Computed values

## Ca5N2S2 (space group C2/m, no. 12)
DFT (r2SCAN) results
modulus of rigidity: 35.0 GPa
elastic modulus: 89.1 GPa
Poisson's ratio (μ): 0.27
mass per unit volume: 2.61 g/cm³
bulk modulus of elasticity: 63.7 GPa
elastic anisotropy index Aᵁ: 1.1

## V5Si (space group Cmmm, no. 65), Si–V exchange defect, charge: 0
DFT (r2SCAN) results
site-exchange energy for two neighboring atoms: 0.11 eV

## HgZnSe2 (space group I-42d, no. 122), Se_Hg center, at the chemical potential limit most favorable to the defect
r2SCAN+rVV10 with HSE06 band edges results
remark: further charges may be stable
midgap formation energy: 1.38 eV

## Ca2CrHfO6 (space group P21/c)
hybrid DFT (HSE06) results
calculated direct gap E_g^dir: 2.55 eV
calculated band gap with SOC: 2.28 eV

## La3Sn4 (space group Cmcm, no. 63)
DFT (r2SCAN) results
absorption cross section per unit volume of a small sphere in water from 400 to 700 nm: 15 μm²/μm³
absorption cross section per unit volume of a small sphere in water from 700 to 1350 nm: 4.5 μm²/μm³

## Zr2Mo2GeC3 (space group P63/mmc, no. 194)
linear response in r2SCAN results
λ_e-ph: 2.64

## YNi11Si (space group C2/m, no. 12)
DFT (r2SCAN) results
closest Ni–Si contact distance: 2.29 Å
smallest nickel–nickel separation d_min: 2.31 Å
closest Y–Ni contact distance: 2.89 Å

## La2Pd2Ag (space group P4/mbm, no. 127)
DFT (r2SCAN) results
main component V_zz of the EFG tensor at La: -3.33 ×10²¹ V/m²
(V_xx − V_yy)/V_zz at the La site: 0.69
magnitude of C_Q(La): 16.6 MHz
highest ν_NQR(La): 3.37 MHz
main component V_zz of the EFG tensor at Pd: 8.87 ×10²¹ V/m²
(V_xx − V_yy)/V_zz at the Pd site: 0.48

## Eu2PdCuP2 (space group P-6m2, no. 187), with the lattice vectors of Ca2PdCuP2
MACE-MPA-0 (machine-learned potential) results
lowest zone-centre optic mode frequency (negative when imaginary): 80.00 cm^-1

## zirconium(III) bromide (space group P63/mcm, no. 193)
r2SCAN+rVV10 results
ΔE_hull: 0.0 meV atom⁻¹
mass per unit volume: 4.49 g/cm³
measured: density 4.52 g/cm³ (hexagonal)

## GeSi7C2 (space group R3m, no. 160), -1% biaxial strain parallel to (11-20)
DFT (r2SCAN) results
N(E) within ~0.2 eV of E_F: 0.066 states/eV per atom
E_strain: 2.882 meV atom⁻¹
average in-plane stress (tensile positive): -2.791 GPa

## K2LaSb3O10 (space group I41/amd, no. 141)
DFT (r2SCAN) results
volume: 13.8 A^3/atom